Simulation summary

DFT-r2SCAN gives cubic BaSnO3 a unit cell volume (5 atoms) of 70.50 Å³.
PET-OMat-S (machine-learned potential) predicts that CaZrO3 [Pnma] has a unit cell volume (Z = 4) of 283.2 Å³ and a volume per atom of 14.16 Å³.
DFT-r2SCAN predicts that CsLiInBi [R3m] has a volume of the unit cell (hexagonal axes, Z = 3) of 452.8 Å³.
DFT-PBE predicts that La2InCrO6 [P21/c] has a unit-cell volume of 264.8 Å³ and a number of atoms in the cell of 20.
DFT-r2SCAN predicts that Hf2Zr3TiN6 [P-62m] has a conventional cell volume of 138.2 Å³, a number of atoms in the cell of 12 and a volume per atom of 11.51 Å³.
r²SCAN+U gives Bi2FeSbO8 [Cmmm] a conventional cell volume of 316.1 Å³ and a number of atoms in the cell of 24.
DFT-PBEsol gives InAuSb2 [P3m1] a volume of the unit cell of 124.0 Å³ and a number of formula units Z of 1.
DFT-r2SCAN gives AgCu2 [P-3m1] a cell volume V (Z = 1) of 40.85 Å³.
DFT-PBEsol gives Li2MgCl4 [Pc] a unit-cell volume (14 atoms) of 332.4 Å³.
DFT-PBEsol gives PtPdSi [F-43m] a unit cell volume of 182.6 Å³, a number of formula units Z of 4 and a volume per atom of 15.22 Å³.
r²SCAN+U+rVV10 predicts that wolframite-type ZnMoO4 has a conventional cell volume of 129.4 Å³ and a number of atoms in the cell of 12.
DFT-PBEsol predicts that CaAl2Pb2 [P-3m1] has a conventional cell volume (Z = 1) of 134.0 Å³.
DFT-r2SCAN gives Ca2Fe9O13 [C2/m] a conventional cell volume of 500.6 Å³, a number of atoms in the cell of 48 and a volume per atom of 10.43 Å³.
rVV10 predicts that P4SeS [P-1] has a cell volume of 259.9 Å³ and a number of formula units Z of 2.
DFT-r2SCAN gives Cu2Al [I4/mmm] a unit cell volume (6 atoms) of 73.85 Å³ and a volume per atom of 12.31 Å³.
DFT-r2SCAN gives KNaTiO3 [C2/c] a cell volume V of 341.8 Å³ and a number of formula units Z of 4.
DFT-PBEsol gives Pb2Si2GeC3 [Fmm2] a cell volume V (32 atoms) of 529.9 Å³.
r²SCAN+D4 predicts that Al2GeSe3Br2 [P-3m1] has a cell volume (16 atoms) of 429.4 Å³.
TM gives Cr8Al [C2/m] a conventional cell volume of 206.5 Å³ and a number of atoms in the cell of 18.
DFT-r2SCAN predicts that W2CoPtSi2 [R-3m] has a unit cell volume (hexagonal axes) of 289.3 Å³, a number of formula units Z of 3 and a volume per atom of 16.07 Å³.
DFT-r2SCAN gives Pt5PdGe2Si [Amm2] a unit-cell volume (Z = 2) of 271.5 Å³.
DFT-PBEsol gives ordered Mg0.75Zn0.25O [Pm-3m] a unit cell volume (8 atoms) of 75.66 Å³ and a volume per atom of 9.458 Å³.
HSE06+D3 gives EuB2O3F2 [P31m] a unit cell volume (Z = 1) of 78.32 Å³ and a volume per atom of 9.790 Å³.
DFT-r2SCAN gives Ir5LiAl4 [P4/mmm] a unit cell volume of 131.1 Å³, a number of atoms in the cell of 10 and a volume per atom of 13.11 Å³.
r²SCAN+U predicts that Mn3F7 [Cc] has a unit-cell volume of 593.6 Å³ and a number of formula units Z of 4.
DFT-PBEsol gives Cu2ZnO4 [I41/a] a volume of the unit cell of 285.0 Å³ and a number of formula units Z of 4.
DFT-PBEsol gives TiWN [I41md] a cell volume V (12 atoms) of 140.7 Å³.
DFT-PBEsol predicts that GaAl3NAs3 [P3m1] has a volume of the conventional unit cell (Z = 1) of 155.0 Å³.
PET-OMAD-S (machine-learned potential) predicts that Rb2ZnGeSe4 [P42/mcm] has a unit cell volume of 419.8 Å³ and a number of formula units Z of 2.
DFT-r2SCAN predicts that Fe14AlGe [Cmmm] has a unit-cell volume (Z = 2) of 382.1 Å³.
DFT-r2SCAN predicts that Li2Ni7Ga3 [Fmmm] has a unit cell volume (48 atoms) of 533.8 Å³.
DFT-r2SCAN gives CuAg3Al3 [R3m] a unit cell volume (hexagonal axes) of 331.0 Å³ and a number of formula units Z of 3.